First-principles data

## Ga2AlN2Sb (P3m1)
r2SCAN results
volume of the conventional unit cell: 98.89 Å³
number of formula units Z: 1